Within r2SCAN+rVV10, C19H10AuClF4NPS (P-1, #2) is found to have a N-site V_zz of -8.54 ×10²¹ V/m², a size of the N NMR quadrupolar coupling C_Q of 4.22 MHz, a maximum nitrogen nuclear quadrupole resonance (NQR) frequency of 3.24 MHz, a P-site V_zz of -6.42 ×10²¹ V/m² and a η of the EFG at P of 0.68.
Within r2SCAN, Al2Ag3Mg (P4/mmm, #123) is found to have an interband part of Im ε(ω) at a photon energy of 3 eV of 11 and an interband part of Im ε(ω) at a photon energy of 5 eV of 2.0.
LaYAgGa (F-43m) was studied in r2SCAN, where its density of states at the Fermi level equals 0.64 per eV per atom.
Ag3ClI2 (Imm2) was studied in r2SCAN, where its m_e* equals 0.23 m_0.